Simulation summary

BaHg2(AsO4)2(001) surface (space group No. 2) / DFT-r2SCAN / surface IP: 7.10 eV
SrBi intermetallic (space group No. 123) / r2SCAN+rVV10 / formation energy per atom: -0.94 eV/atom
NbAsP (space group Cm) / DFT-HSE06 / formation energy per atom: -0.74 eV/atom
TaRh2GaGe4 (tantalum rhodium gallium germanide) (space group No. 118) / DFT-PBEsol / bulk modulus K: 153 GPa
Mg5HgSTe5 (space group No. 25), in the unit cell of Cd5HgSTe5 / DFT-HSE06 / calculated VBM–CBM gap: 1.93 eV
L12 FeNi3 (space group No. 221), dilute solid solution of copper / DFT-r2SCAN (remark: it replaces Fe) / ΔH_sol at saturation: -0.01 eV / volume change: -0.7 Å³ per solute atom
C4H4N8O2 (space group No. 14), -2.4% [001] uniaxial strain / r2SCAN+D3(BJ) / calculated lowest direct bandgap: 2.495 eV
SrRu2O4 (space group I41/amd) / DFT-r2SCAN / formation energy per atom: -1.53 eV/atom
MnSc24Se24S23 (space group P1) / DFT-r2SCAN / density ρ: 4.04 g/cm³ / formation energy ΔEcp relative to the most competing phases: 124 meV per atom / cohesive energy: 4.84 eV/atom
ordered Mg0.75Hg0.25S (space group No. 31) / DFT-r2SCAN (remark: signs depend on the cell's orientation) / second-order nonlinear coefficient d33: -8.48 pm/V / second-order nonlinear coefficient d31: 4.17 pm/V / second-order nonlinear coefficient d32: 3.76 pm/V
MnFePd6 intermetallic (space group No. 123) / PBEsol+DMFT at 600 K with a fixed double counting / share of the density of states projected onto magnetic ions at the poorer gap edge in dynamical mean-field theory (0 if there is no gap or a wide band sets it): 0.00 %
K2Na2Nd4Nb2O13 (space group No. 15) / DFT-r2SCAN / bulk modulus K: 89 GPa
InGa5P6 (space group P2), neutral In-on-Ga antisite (site 2 of 3), 24-atom cell, from the pure elements / SOGGA / formation enthalpy: 0.54 eV
strontium metasilicate (space group No. 33), Sb-for-Si substitution, 1-in-8 replacement / DFT-r2SCAN / energy of substitution: 6.66 eV
Ag2CdGeS4 (space group I-42m) / DFT-r2SCAN / one-dimensional r.m.s. amplitude of vibration of silver atoms at 298 K: 0.195 Å / one-dimensional r.m.s. amplitude of vibration of cadmium atoms at 298 K: 0.142 Å / one-dimensional r.m.s. amplitude of vibration of germanium atoms at 298 K: 0.103 Å / one-dimensional r.m.s. amplitude of vibration of sulfur atoms at 298 K: 0.130 Å
Ca3Sn2O7 (calcium tin oxide) (space group No. 63) / DFT-r2SCAN / calculated lowest direct bandgap including spin-orbit interaction: 3.34 eV
Cs2TeSeS (space group No. 9) / r2SCAN+rVV10 / bulk modulus K: 16 GPa
Ag2Zn (space group Fmmm) / DFT-r2SCAN (remark: without LO-TO splitting) / highest-frequency Γ mode without LO–TO splitting: 168 cm⁻¹
Mg2GeS3 (space group P-3m1) / HSE06+D3 / calculated VBM–CBM gap: 1.24 eV
SrGa2Ge2O8 (space group No. 14), Al-for-Ge substitution, Wyck. 4e, frac. coords [0.06, 0.08, 0.74] / DFT-HSE06 (remark: further charges may be stable) / charge-state transition level (0/−) referenced to the VBM: 1.29 eV / charge-state transition level (0/−) under the CBM: 3.86 eV
C14H15N5S (space group No. 2) / r2SCAN+rVV10 / electron effective mass at 5° from [101]: 2.2 m_e / effective electron mass at 13° to the b* axis: 11 m_e / electron effective mass at 22° from [10−1]: 31 m_e
a-Si0.4Al0.31Hf0.29O1.507N0.225 / r2SCAN+rVV10 (remark: a learned potential made the glass; this method failed its lab check; its conductivities tend to be low) / κAF at 100 K: 0.356 W/m-K / κAF at 150 K: 0.515 W/m-K / κAF at 200 K: 0.635 W/m-K / κAF at 250 K: 0.724 W/m-K / κAF at 400 K: 0.882 W/m-K / κAF at 500 K: 0.936 W/m-K
Cs2PtC2 (cesium platinum carbide) (space group No. 164), Al-for-C substitution, at the chemical potential limit most favorable to the defect / r2SCAN with HSE06 band edges / charge-state +1 formation energy (EF at the VB maximum): 4.25 eV / charge-state 0 formation energy (EF at the VB maximum): 4.53 eV / charge-state -1 formation energy (EF at the VB maximum): 5.86 eV
HfWS2Se2 (space group No. 12) / DFT-r2SCAN / average DOS within approximately ±0.2 eV of the Fermi level: 0.538 states/eV per atom